First-principles data

* V₂Sn₂S₃Se₅ in P3m1, ferromagnetic: r2SCAN+D3(BJ) N(E) within ~0.4 eV of EF 0.411 states/eV per atom, spin polarization around the Fermi energy 74.08 %, largest local spin magnetic moment μ_spin 1.425 Bohr magnetons
* NpAl2 in P6/mmm: PBEsol+SOC N(E) within ~0.4 eV of EF 1.380 states/eV per atom, largest local spin magnetic moment μ_spin 2.968 Bohr magnetons, maximum magnitude of the site-projected orbital moment 2.403 Bohr magnetons; vs observed: NpAl2 (MgCu2 type, Fd-3m): ordered moment 1.6 μB (for Np)
* Al9Ni4Pt2 in R3: PBEsol N(E) within ~0.4 eV of EF 0.255 states/eV per atom, polycrystalline shear modulus in the Voigt-Reuss-Hill approximation 86.75 GPa, Young's modulus (Voigt–Reuss–Hill average) 217.9 GPa, highest phonon frequency at q = 0 for the cell used in the calculation 426.2 cm⁻¹, ΔH_mix relative to Al₃Ni₂ (P3̄m1) and Al₃Pt₂ (P3̄m1) 13.29 meV atom⁻¹, VRH Poisson's ratio 0.256
* WCoPt in Imm2: r2SCAN N(E) within ~0.4 eV of EF 0.803 states/eV per atom